Simulation summary

At the r2SCAN level, SrB₂S₄ (R3̄) shows a B 2p orbital occupancy per atom of 2.3, a S 3p orbital occupancy per atom of 4.6 and a normalized first moment of the occupied S 3p projected density of states about the VBM of -2.03 eV. According to r2SCAN, Zr₆ON (R3̄) has an elastic tensor component C11 of 223 GPa, an elastic tensor component C12 of 104 GPa, an elastic tensor component C13 of 92.9 GPa, an elastic tensor component C33 of 224 GPa, an elastic tensor component C44 of 79.5 GPa and an elastic tensor component C14 of -17.0 GPa. According to r2SCAN+rVV10, Pm-3n Nb3Sn(111) on R-3m NaTmS2(0001) has a shortest nearest-neighbour distance across the interface of 2.71 Å and an interface dipole (ID) of 2.96 eV. According to r2SCAN+U and HSE06, ScV₂O₆ (Cm) (remark: signs depend on the cell's orientation) has an e11 of -0.12 C m⁻², an e12 of 0.46 C m⁻², an e13 of -0.07 C m⁻², an e15 of 0.09 C m⁻², an e24 of 0.92 C m⁻² and an e26 of 0.35 C m⁻². At the r2SCAN level, Sc₈Co₂In (Imm2) shows a slope of ln(magnetic moment) vs. ln(volume) of 3.03 and a bulk modulus −V(∂P/∂V) of 68.6 GPa. At the r2SCAN level, Na₂MgThS₄ (P2/m) shows a Th 6d orbital occupancy per atom of 2.3, a Th 5f orbital occupancy per atom of 0.7, a normalized first moment of the occupied Th 5f projected density of states about the VBM of -1.03 eV, a S 3p orbital occupancy per atom of 5.0 and a normalized first moment of the occupied S 3p projected density of states about the VBM of -1.43 eV. At the r2SCAN level, Na₂MgZn₂Se₄ (C2/m) shows a hole effective mass along c of 0.30 m_0, a hole mass along the b-axis of 4.0 m_0 and an effective mass of holes normal to the (100) plane of 27 m_0. At the r2SCAN level, KBiNiO₃ (P2₁/m) shows a calculated bandgap energy of 1.04 eV. At the r2SCAN level, Sc₅Mn₂C₇ (Cmmm) shows a compression modulus of 130 GPa. At the r2SCAN level, Fe₉ZnGe₂ (I4/mmm) shows a rigidity modulus of 45 GPa. At the PET-MAD-S 1.6 (machine-learned potential) level, In₅GaSb₆ (P4̄m2) shows a G_VRH of 22.79 GPa, an isotropic Young's modulus in the Voigt–Reuss–Hill (VRH) scheme of 58.30 GPa, an elastic modulus C11 of 78.84 GPa, an elastic modulus C12 of 18.38 GPa, an elastic modulus C13 of 34.37 GPa and an elastic modulus C33 of 63.61 GPa. At the MS1 level, Pt₃ZrTeSe₇ (P3m1) (+3% uniaxial strain along [11-20]) shows a density of states within about 0.4 eV of the Fermi energy of 0.256 states/eV per atom. According to MS1, In₃Al₄P₄As₃ (R3m) has a cell volume per atom of 23.9 Å^3/atom. According to r2SCAN+rVV10, C₁₅H₁₀Br₂ClHgN₃O (P1̄) has an EFG tensor eigenvalue Vzz for O of -15.4 ×10²¹ V/m², a magnitude of the O quadrupole coupling constant of 9.51 MHz, a highest-frequency O NQR line of 2.84 MHz, an EFG tensor eigenvalue Vzz for Cl of 34.6 ×10²¹ V/m² and an EFG asymmetry parameter η at the Cl site of 0.11. At the r2SCAN+rVV10 level, RbPSe₂S (Immm) shows a conduction-band effective mass along a of 0.53 m_0, an electron effective mass along c of 0.63 m_0 and an electron effective mass me* along the b direction of 3.5 m_0. At the r2SCAN+rVV10 shifted to the HSE06 gap level, C3H6KO7P (P212121) shows a refractive index along the a axis at 589 nm of 1.56, a refractive index at 589 nm for light polarized along b of 1.50 and a refractive index at 589 nm for light polarized along c of 1.53. According to r2SCAN+rVV10, C₁₂H₁₁N₅O₆S (P1̄) has an average partial charge on carbon by Bader partitioning of 0.50 e, an average partial charge on hydrogen by Bader partitioning of 0.18 e, an average partial charge on oxygen by Bader partitioning of -1.02 e, an average partial charge on nitrogen by Bader partitioning of -1.01 e and an average partial charge on sulfur by Bader partitioning of 3.22 e. At the r2SCAN level, the (010) surface of β-WB (Cmcm) shows a vacuum work function of 4.56 eV. According to r2SCAN, B11 TiAu (P4/nmm) has a compression modulus of 156 GPa. According to r2SCAN, Ca₂RuPt₃ (R3̄m) has a cell volume per atom of 18.3 Å^3/atom. At the r2SCAN+rVV10 level, Al₅C₃N (P6₃/mmc) shows a magnetic moment per atom of 0.00 μB per atom. At the r2SCAN level, MgPdAu₆ (Fmmm) shows a shortest Au–Au bond length of 2.84 Å, a shortest Mg–Au distance of 2.87 Å and a shortest Pd–Au distance of 2.87 Å. According to r2SCAN, V₁₂AuSi₃ (Pmmm) has a worst-axis ρ0λ of 21.8 ×10⁻¹⁶ Ω m². According to r2SCAN shifted to the HSE06 gap, HoSbO₄ (P2₁/c) (remark: 4f levels left out) has a photon energy hν at the 1 per micron onset of direct absorption of 4.48 eV, a calculated offset of the absorption onset above the band gap of 0.17 eV, a photon energy hν at the 10 per micron onset of direct absorption of 5.20 eV, a direct-transition absorption coefficient α(589 nm) of 0.00 per μm and an ideal solar cell efficiency for a 0.5 μm thick absorber with direct absorption only of 0.0 %.